DFT results

We ran DFT-r2SCAN on Ag$_{6}$AuPd (P-6m2, #187) (remark: metallic, and in good metals electrons carry most of the heat) and found that its bulk/shear modulus ratio is 3.43, its compressional wave velocity is 3.76 km s⁻¹, its shear wave velocity is 1.72 km s⁻¹, its mean acoustic wave velocity is 1.94 km s⁻¹, its θ$_{Debye}$ is 225 K and its κ$_{min}$ is 0.61 W/m·K.
We ran DFT-r2SCAN on As$_{2}$BaO$_{8}$Zr (P-3, #147) and found that its bulk/shear modulus ratio is 1.22, its compressional wave velocity is 3.96 km s⁻¹, its shear wave velocity is 2.48 km s⁻¹, its mean acoustic wave velocity is 2.73 km s⁻¹, its θ$_{Debye}$ is 324 K and its κ$_{min}$ is 0.79 W/m·K.
We ran DFT-r2SCAN on P$_{4}$Pd$_{4}$Ti$_{5}$ (I4/m, #87) (remark: metallic, and in good metals electrons carry most of the heat) and found that its bulk/shear modulus ratio is 2.32, its compressional wave velocity is 6.31 km s⁻¹, its shear wave velocity is 3.30 km s⁻¹, its mean acoustic wave velocity is 3.69 km s⁻¹, its θ$_{Debye}$ is 451 K and its κ$_{min}$ is 1.2 W/m·K.
We ran DFT-r2SCAN on Ga$_{2}$GeTa$_{5}$ (I4/mcm, #140) (remark: metallic, and in good metals electrons carry most of the heat) and found that its bulk/shear modulus ratio is 1.71, its compressional wave velocity is 5.11 km s⁻¹, its shear wave velocity is 2.93 km s⁻¹, its mean acoustic wave velocity is 3.25 km s⁻¹, its θ$_{Debye}$ is 380 K and its κ$_{min}$ is 0.94 W/m·K.
When W2CrAl (Immm) is calculated with DFT-r2SCAN (remark: metallic, and in good metals electrons carry most of the heat), the bulk/shear modulus ratio is 1.65, the compressional wave velocity is 5.57 km s⁻¹, the shear wave velocity is 3.23 km s⁻¹, the mean acoustic wave velocity is 3.58 km s⁻¹, the θ$_{Debye}$ is 435 K and the κ$_{min}$ is 1.1 W/m·K.
When As$_{2}$Er$_{2}$Ni (P6$_{3}$/mmc, #194) is calculated with DFT-r2SCAN (remark: metallic, and in good metals electrons carry most of the heat), the bulk/shear modulus ratio is 1.91, the compressional wave velocity is 4.46 km s⁻¹, the shear wave velocity is 2.48 km s⁻¹, the mean acoustic wave velocity is 2.76 km s⁻¹, the θ$_{Debye}$ is 303 K and the κ$_{min}$ is 0.71 W/m·K.
We ran DFT-r2SCAN on B$_{4}$HoMo (Pbam, #55) and found that its bulk/shear modulus ratio is 1.11, its compressional wave velocity is 7.85 km s⁻¹, its shear wave velocity is 5.02 km s⁻¹, its mean acoustic wave velocity is 5.51 km s⁻¹, its θ$_{Debye}$ is 750 K and its κ$_{min}$ is 2.1 W/m·K.
When FeLiO$_{6}$Se$_{2}$ (I-42d, #122) is calculated with r2SCAN+U, the bulk/shear modulus ratio is 1.83, the compressional wave velocity is 4.62 km s⁻¹, the shear wave velocity is 2.60 km s⁻¹, the mean acoustic wave velocity is 2.89 km s⁻¹, the θ$_{Debye}$ is 354 K and the κ$_{min}$ is 0.93 W/m·K.
We ran DFT-r2SCAN on AuPt$_{6}$Zn$_{5}$ (Immm, #71) (remark: metallic, and in good metals electrons carry most of the heat) and found that its bulk/shear modulus ratio is 3.22, its compressional wave velocity is 4.17 km s⁻¹, its shear wave velocity is 1.95 km s⁻¹, its mean acoustic wave velocity is 2.20 km s⁻¹, its θ$_{Debye}$ is 268 K and its κ$_{min}$ is 0.75 W/m·K.
We ran DFT-r2SCAN on GdOs$_{2}$Si$_{2}$ (I4/mmm, #139) (remark: metallic, and in good metals electrons carry most of the heat) and found that its bulk/shear modulus ratio is 1.88, its compressional wave velocity is 5.00 km s⁻¹, its shear wave velocity is 2.79 km s⁻¹, its mean acoustic wave velocity is 3.10 km s⁻¹, its θ$_{Debye}$ is 360 K and its κ$_{min}$ is 0.89 W/m·K.
We ran DFT-r2SCAN on TiNi5 (Cmmm) (remark: metallic, and in good metals electrons carry most of the heat) and found that its bulk/shear modulus ratio is 2.25, its compressional wave velocity is 6.25 km s⁻¹, its shear wave velocity is 3.30 km s⁻¹, its mean acoustic wave velocity is 3.69 km s⁻¹, its θ$_{Debye}$ is 492 K and its κ$_{min}$ is 1.4 W/m·K.
We ran r2SCAN+U on F$_{15}$VZr$_{3}$ (R-3c, #167) and found that its bulk/shear modulus ratio is 1.79, its compressional wave velocity is 6.51 km s⁻¹, its shear wave velocity is 3.69 km s⁻¹, its mean acoustic wave velocity is 4.10 km s⁻¹, its θ$_{Debye}$ is 533 K and its κ$_{min}$ is 1.5 W/m·K.
When Sc$_{6}$Se$_{8}$Zr (Fm-3m, #225) is calculated with DFT-r2SCAN (remark: metallic, and in good metals electrons carry most of the heat), the bulk/shear modulus ratio is 1.70, the compressional wave velocity is 5.23 km s⁻¹, the shear wave velocity is 3.00 km s⁻¹, the mean acoustic wave velocity is 3.34 km s⁻¹, the θ$_{Debye}$ is 358 K and the κ$_{min}$ is 0.81 W/m·K.
When MgAl2Se4 (I-4) is calculated with r2SCAN+rVV10, the bulk/shear modulus ratio is 1.88, the compressional wave velocity is 4.31 km s⁻¹, the shear wave velocity is 2.40 km s⁻¹, the mean acoustic wave velocity is 2.67 km s⁻¹, the θ$_{Debye}$ is 272 K and the κ$_{min}$ is 0.59 W/m·K.
We ran DFT-r2SCAN on Ti2TaNb2B6 (Cmmm) (remark: metallic, and in good metals electrons carry most of the heat) and found that its bulk/shear modulus ratio is 1.19, its compressional wave velocity is 8.56 km s⁻¹, its shear wave velocity is 5.39 km s⁻¹, its mean acoustic wave velocity is 5.93 km s⁻¹, its θ$_{Debye}$ is 808 K and its κ$_{min}$ is 2.3 W/m·K.
We ran DFT-r2SCAN on Zr2Au3Zn3 (R3m) (remark: metallic, and in good metals electrons carry most of the heat) and found that its bulk/shear modulus ratio is 5.84, its compressional wave velocity is 3.79 km s⁻¹, its shear wave velocity is 1.41 km s⁻¹, its mean acoustic wave velocity is 1.61 km s⁻¹, its θ$_{Debye}$ is 185 K and its κ$_{min}$ is 0.55 W/m·K.
We ran DFT-r2SCAN on Ag$_{2}$Au$_{3}$Pt$_{2}$ (C2/m, #12) (remark: metallic, and in good metals electrons carry most of the heat) and found that its bulk/shear modulus ratio is 4.28, its compressional wave velocity is 3.52 km s⁻¹, its shear wave velocity is 1.49 km s⁻¹, its mean acoustic wave velocity is 1.68 km s⁻¹, its θ$_{Debye}$ is 196 K and its κ$_{min}$ is 0.55 W/m·K.
We ran DFT-r2SCAN on Ta4MoFe (P4/mmm) (remark: metallic, and in good metals electrons carry most of the heat) and found that its bulk/shear modulus ratio is 2.58, its compressional wave velocity is 4.73 km s⁻¹, its shear wave velocity is 2.39 km s⁻¹, its mean acoustic wave velocity is 2.68 km s⁻¹, its θ$_{Debye}$ is 314 K and its κ$_{min}$ is 0.82 W/m·K.
When Ba2Fe2OS2F2 (I4/mmm) is calculated with DFT-r2SCAN, the bulk/shear modulus ratio is 1.93, the compressional wave velocity is 4.97 km s⁻¹, the shear wave velocity is 2.75 km s⁻¹, the mean acoustic wave velocity is 3.06 km s⁻¹, the θ$_{Debye}$ is 348 K and the κ$_{min}$ is 0.85 W/m·K.
When MgMnO$_{5}$P (Cc, #9) is calculated with r2SCAN+U, the bulk/shear modulus ratio is 2.28, the compressional wave velocity is 7.18 km s⁻¹, the shear wave velocity is 3.77 km s⁻¹, the mean acoustic wave velocity is 4.22 km s⁻¹, the θ$_{Debye}$ is 567 K and the κ$_{min}$ is 1.7 W/m·K.
We ran r2SCAN+rVV10 on Bi2Te2S (R3m) and found that its bulk/shear modulus ratio is 1.80, its compressional wave velocity is 2.82 km s⁻¹, its shear wave velocity is 1.59 km s⁻¹, its mean acoustic wave velocity is 1.77 km s⁻¹, its θ$_{Debye}$ is 167 K and its κ$_{min}$ is 0.33 W/m·K.
When bismuth selenide iodide (BiSeI) (Pnma, #62) is calculated with r2SCAN+rVV10, the bulk/shear modulus ratio is 2.12, the compressional wave velocity is 2.20 km s⁻¹, the shear wave velocity is 1.18 km s⁻¹, the mean acoustic wave velocity is 1.32 km s⁻¹, the θ$_{Debye}$ is 123 K and the κ$_{min}$ is 0.25 W/m·K.
When Bi$_{2}$CZr$_{2}$ (R-3m, #166) is calculated with r2SCAN+rVV10 (remark: metallic, and in good metals electrons carry most of the heat), the bulk/shear modulus ratio is 2.46, the compressional wave velocity is 3.17 km s⁻¹, the shear wave velocity is 1.63 km s⁻¹, the mean acoustic wave velocity is 1.82 km s⁻¹, the θ$_{Debye}$ is 192 K and the κ$_{min}$ is 0.45 W/m·K.
We ran DFT-r2SCAN on BaSr2MoN4 (Pmn21) and found that its bulk/shear modulus ratio is 3.96, its compressional wave velocity is 4.50 km s⁻¹, its shear wave velocity is 1.96 km s⁻¹, its mean acoustic wave velocity is 2.21 km s⁻¹, its θ$_{Debye}$ is 241 K and its κ$_{min}$ is 0.63 W/m·K.